{"compound": "cubic Mg2AuCd", "space_group": "Fm-3m", "method": "SCAN", "volume of the unit cell [Å³]": 288.8, "number of formula units Z": 4}